Computed values

Calculations on RbNa₂SbO₄ (I-42m) with HSE06 yield a calculated band-gap energy of 4.48 eV.
Calculations on Cs3Br2Cl (Immm) with HSE06 yield a calculated band-gap energy of 5.63 eV.
Calculations on AgCuF₄ (I4/mcm) with HSE06 yield a calculated band-gap energy of 1.15 eV.
With HSE06, we obtain for Pd₇Au₃In (P1) a calculated band-gap energy of 0.00 eV.
With HSE06+D3, we obtain for SBr (Aea2) (at a pressure of 4 GPa) a calculated band-gap energy of 2.70 eV.
Calculations on Rb₃Mg₂Br₇ (Cmmm) with HSE06 yield a calculated band-gap energy of 4.49 eV.
Calculations on Sr₂La₃NpN₆ (C2/m) with HSE06 yield a calculated band-gap energy of 1.39 eV.
Measurements on YVO4 (I41/amd) find a band gap of 3.7 eV (host lattice of activated phosphor). With HSE06, we obtain for YVO4 (I41/amd) a calculated band-gap energy of 4.56 eV.
Calculations on Na₂Te₄O₉ (P-1) with r2SCAN yield a calculated band-gap energy of 3.51 eV.
Calculations on behoite (Be(OH)₂) with HSE06 yield a calculated band-gap energy of 7.48 eV.
Calculations on gillespite I (BaFeSi₄O₁₀) with HSE06+D3 (remark: D3 may have made this false) yield a calculated band-gap energy of 4.40 eV.
Calculations on W₃MoSe₄S₄ (P3m1) with HSE06 yield a calculated band-gap energy of 0.84 eV.